With r²SCAN+SOC, we obtain for PtAu5 (Cmmm) a unit cell volume of 203.6 Å³, a number of atoms in the cell of 12 and a volume per atom of 16.97 Å³. With r²SCAN, we obtain for RbKNa2O2 (P-3m1) a volume of the unit cell of 106.6 Å³ and a number of formula units Z of 1. With r²SCAN, we obtain for HfZr2Au (P4mm) a unit cell volume (Z = 1) of 85.16 Å³ and a volume per atom of 21.29 Å³. With r²SCAN, we obtain for ScIr3B (P63/mmc) a volume of the conventional unit cell of 143.8 Å³ and a number of formula units Z of 2.